Computed values

* hexagonal KCe2N3 [P6_3/mmc]: r2SCAN meta-GGA ab-plane effective electron mass 11 m_0, electron effective mass m_e* along the c direction 12 m_0
* trigonal HgGeSe [P3m1]: r²SCAN and r²SCAN+rVV10 total (electronic + ionic) dielectric constant 13